r2SCAN+U run on CsKMnGa4O9 (space group Cmcm) finished: unit cell volume = 834.6 Å³, number of atoms in the cell = 64
GFN1-xTB (tight binding) run on 1T-ZrSe2 (space group P-3m1) (remark: doubtful: it relaxed to a cell whose proportions differ from the given one's by over 8%) finished: volume of the conventional unit cell (Z = 1) = 73.34 Å³
PET-OMat-S+D3(BJ) (machine-learned potential) run on C16H2Br2F10N4 (space group P-1) finished: cell volume (34 atoms) = 436.4 Å³
revPBE+D3 run on cubic mercury telluride (space group F-43m) finished: unit cell volume (8 atoms) = 276.5 Å³
PBEsol run on Ba2 Cu3 Fe1 Ga10 (space group Cm) finished: cell volume = 580.5 Å³, number of atoms in the cell = 32, volume per atom = 18.14 Å³
LDA run on Ge2 Pd2 Y1 (space group I4/mmm) finished: cell volume = 173.4 Å³, number of atoms in the cell = 10
vdW-DF3-opt1 run on Cd1 Li2 S3 Se1 Sn1 (space group Cm) finished: unit cell volume = 367.0 Å³, number of atoms in the cell = 16
r2SCAN run on HfTiFe2 (space group Cmcm) finished: cell volume V = 223.8 Å³, number of formula units Z = 4
Stillinger-Weber (force field) run on S2 Se1 Zn3 (space group P-4m2) finished: cell volume V (12 atoms) = 249.8 Å³
SevenNet-l3i5 (machine-learned potential) run on Ag1 Ti2 (space group I4/mmm) finished: unit-cell volume = 104.3 Å³, number of atoms in the cell = 6
PBEsol run on B1 Ga1 N1 Sb1 (space group P3m1) finished: volume of the conventional unit cell (4 atoms) = 60.00 Å³, volume per atom = 15.00 Å³
PBE run on B1 lithium chloride finished: unit-cell volume (8 atoms) = 136.2 Å³